Computed values

r2SCAN meta-GGA run on ZnV in P4/mmm, tetragonal finished: reflectivity (450 nm) = 61 %, reflectivity (550 nm) = 53 %, reflectivity (633 nm) = 49 %, reflectivity (650 nm) = 47 %
r2SCAN+U run on monoclinic lithium manganese sulfate (011) surface, outermost layer O, subsurface Li, O, S and O, from the bulk band edges finished: valence band maximum below the vacuum level = 7.22 eV
r2SCAN meta-GGA run on Zr2TaRu5B2 in P4/mbm finished: NN Ru–B separation = 2.22 Å, NN Ta–Ru separation = 2.66 Å, NN Zr–B separation = 2.72 Å
r2SCAN meta-GGA run on Ga8AuMg2 in P4/mmm, tetragonal finished: formation energy = -0.05 eV atom⁻¹
r2SCAN meta-GGA run on LaPtGa4 in Cmcm finished: maximum ρλ over the transport axes = 27.4 ×10⁻¹⁶ Ω m²
AM05 run on Pd3Au3In2 in Pmmm finished: calculated energy band gap = 0.00 eV
r2SCAN meta-GGA run on Sr4PtZr3O12 in P-1 finished: bulk/shear modulus ratio = 1.95, longitudinal speed of sound = 6.71 km/s, transverse speed of sound = 3.70 km/s, mean sound velocity vm = 4.12 km/s, Debye temperature TD = 516 K, minimum lattice contribution to the thermal conductivity = 1.4 W/mK
PET-OMat-S (machine-learned potential) run on Pt5ZnSi in P4/mmm finished: elastic stiffness constant C44 = 70.19 GPa, Poisson's ratio (Voigt–Reuss–Hill average) = 0.350, speed of sound (longitudinal, polycrystalline) = 4.178 km/s, transverse sound velocity vt of the polycrystalline aggregate = 2.008 km/s, θD^el = 269.5 K
r2SCAN with HSE06 band edges run on RhYLa2O6 in P21/c, monoclinic, O interstitial (O_{i}), in the growth that favours it most (remark: further charges may be stable) finished: formation energy (EF = Eg/2) = 1.31 eV
r2SCAN meta-GGA run on AlCuNi2 in I4/mmm, tetragonal finished: unscreened Drude plasma energy = 6.16 eV, minimum Drude plasma frequency over polarization directions = 5.11 eV, lowest volume plasmon energy Ep = 16.85 eV, quasi-static Q_LSPR (−ε1/ε2) at 633 nm = 0.54, solar absorptance αs (opaque) = 36 %, light transmittance τv of a 10 nm layer = 32 %
HSE06 hybrid DFT run on Fe8Ba6S15 (110) surface in I4/m, tetragonal, outermost layer S, subsurface Ba, from the bulk band edges finished: CBM depth below vacuum = 3.50 eV
r2SCAN meta-GGA run on ZnIr2Se4 in Fd-3m finished: shear modulus of elasticity = 44.6 GPa, E = 117 GPa, Poisson's ratio ν = 0.31, mass density = 8.79 g/cm3, bulk modulus = 101 GPa, elastic anisotropy (universal index) = 0.06
strained cells' stresses (r2SCAN+rVV10) run on carbon in Immm, orthorhombic finished: input longitudinal modulus for the AMSET calculation = 95 GPa
r2SCAN+DMFT at 600 K run on VMg2O3 in P-3m1, trigonal finished: proportion of states on the magnetic ions at the poorer edge of the DMFT band gap, defined as 0 if the gap is absent or set by a broad band = 92 %
r2SCAN with HSE06 band edges run on kesterite SnBeCu2Se4, substitutional Sb impurity at the Sn site (Sb_{Sn}), in the growth that favours it most finished: ΔEf(q = +1) with the Fermi energy at the VBM = 0.24 eV, ΔEf(q = 0) with the Fermi energy at the VBM = 0.89 eV, ΔEf(q = -1) with the Fermi energy at the VBM = 1.99 eV
r2SCAN meta-GGA run on Ga3Ni2Y in P6/mmm, hexagonal finished: reflectance dip wavelength = 400 nm, reflectance at the dip = 39 %